Simulation summary

compound, case, functional, remark, formation energy with Fermi level at valence band top (charge -1) [eV]
α-Mg3Bi2, "Sn substituting for Bi (Sn_Bi), in the growth that favours it most", r²SCAN+rVV10 with HSE06 band edges, further charges may be stable, 0.51